intermetallic MgNiGa₂ in No. 63 | r²SCAN | Ni-3d N(EF) per eV per Ni atom: 0.40 | Ga-4s N(EF) per eV per Ga atom: 0.049 | Ga-4p N(EF) per eV per Ga atom: 0.34
strontium copper manganese sulfide (SrCuMnS₃) in No. 11 | r²SCAN | Sr-4d N(EF) per eV per Sr atom: 0.070 | Cu-3d N(EF) per eV per Cu atom: 0.50 | Mn-3d N(EF) per eV per Mn atom: 0.33 | S-3p N(EF) per eV per S atom: 0.47
AsH₂PuRu in No. 63 | r²SCAN | Pu-6d N(EF) per eV per Pu atom: 0.19 | Pu-5f N(EF) per eV per Pu atom: 1.54 | Ru-4d N(EF) per eV per Ru atom: 0.52 | As-4s N(EF) per eV per As atom: 0.022 | As-4p N(EF) per eV per As atom: 0.22 | H-1s N(EF) per eV per H atom: 0.014
Hf6MnGa2 in P-62m | r²SCAN | Hf-5d N(EF) per eV per Hf atom: 0.83 | Mn-3d N(EF) per eV per Mn atom: 0.69 | Ga-4s N(EF) per eV per Ga atom: 0.019 | Ga-4p N(EF) per eV per Ga atom: 0.26
yttrium aluminum germanide (Y₂AlGe₂) in No. 71 | r²SCAN | Y-4d N(EF) per eV per Y atom: 0.80 | Al-3p N(EF) per eV per Al atom: 0.17 | Ge-4s N(EF) per eV per Ge atom: 0.024 | Ge-4p N(EF) per eV per Ge atom: 0.22
SrIr2 in Fd-3m | r²SCAN | Sr-4d N(EF) per eV per Sr atom: 0.094 | Ir-5d N(EF) per eV per Ir atom: 0.83
Ir₂Mg₂RhY₃Zn in No. 38 | r²SCAN | Y-4d N(EF) per eV per Y atom: 0.62 | Rh-4d N(EF) per eV per Rh atom: 0.25 | Ir-5d N(EF) per eV per Ir atom: 0.32 | Zn-3d N(EF) per eV per Zn atom: 0.009
intermetallic Na₂PdPtIn₄ in No. 38 | r²SCAN | Pd-4d N(EF) per eV per Pd atom: 0.17 | Pt-5d N(EF) per eV per Pt atom: 0.25 | In-5s N(EF) per eV per In atom: 0.075 | In-5p N(EF) per eV per In atom: 0.50
NbRh in P2/m | r²SCAN | Nb-4d N(EF) per eV per Nb atom: 1.22 | Rh-4d N(EF) per eV per Rh atom: 0.51
Pd2BiSb in Pbcm | r²SCAN | Pd-4d N(EF) per eV per Pd atom: 0.25 | Bi-6s N(EF) per eV per Bi atom: 0.068 | Bi-6p N(EF) per eV per Bi atom: 0.45 | Sb-5s N(EF) per eV per Sb atom: 0.086 | Sb-5p N(EF) per eV per Sb atom: 0.51
intermetallic ScMgZn₁₇ in No. 160 | r²SCAN | Sc-3d N(EF) per eV per Sc atom: 0.80 | Zn-3d N(EF) per eV per Zn atom: 0.006
intermetallic Y₂Pd₄Au₃ in No. 12 | r²SCAN | Y-4d N(EF) per eV per Y atom: 0.48 | Pd-4d N(EF) per eV per Pd atom: 0.15 | Au-5d N(EF) per eV per Au atom: 0.064